At the PBEsol level, CaAgCl4 (I4/mcm) shows a unit-cell volume of 564.3 Å³, a number of formula units Z of 4 and a volume per atom of 23.51 Å³. According to LDA, Ag2CdGeS2Te2 (C2) has a volume of the unit cell (Z = 2) of 404.5 Å³ and a volume per atom of 25.28 Å³. According to r2SCAN, GdZnIn (P6_3/mmc) has a conventional cell volume (Z = 2) of 137.5 Å³ and a volume per atom of 22.91 Å³. At the MACE-MPA-0 (machine-learned potential) level, magnesium indium selenide (I-42m) shows a volume of the conventional unit cell (14 atoms) of 416.4 Å³. According to PBEsol, magnesium sesquicarbide (Pnnm) has a cell volume (Z = 2) of 124.9 Å³ and a volume per atom of 12.49 Å³. At the r2SCAN+rVV10 level, CaY2Te4 (R-3m) shows a unit cell volume (hexagonal axes) of 718.4 Å³ and a number of atoms in the cell of 21. At the r2SCAN+D3(BJ) level, ordered AgCl0.75Br0.25 (I-42m) shows a cell volume V (16 atoms) of 433.5 Å³. At the r2SCAN+rVV10 level, K5Na2Ca2Te3 (P-3m1) shows a unit-cell volume (Z = 1) of 583.1 Å³ and a volume per atom of 48.59 Å³. At the rVV10 level, C17H15NS4 (P1) (remark: doubtful: the cell isn't fully relaxed) shows a unit cell volume (Z = 1) of 409.3 Å³. According to PBEsol+D3(BJ), HInS2 (R3m) has a volume of the conventional unit cell (hexagonal axes) of 233.1 Å³ and a number of formula units Z of 3. According to r2SCAN, TiTcO4 (Cmmm) has a unit cell volume of 129.1 Å³ and a number of formula units Z of 2. According to PBE+D3(BJ), ordered Sn0.5Ge1.5SiN4 (Pm) has a cell volume V of 172.9 Å³ and a number of atoms in the cell of 14. At the r2SCAN level, Pb3SnO (Pm-3m) shows a unit-cell volume (5 atoms) of 128.5 Å³. At the PET-OMat-S (machine-learned potential) level, Nb5Cr3 (P4/mmm) shows a volume of the conventional unit cell of 126.4 Å³ and a number of atoms in the cell of 8. According to LDA, Al3Se2S2 (C2/m) has a unit cell volume of 255.5 Å³ and a number of atoms in the cell of 14. At the r2SCAN level, AgCd2GaO4 (I-42m) shows a unit cell volume (16 atoms) of 237.1 Å³.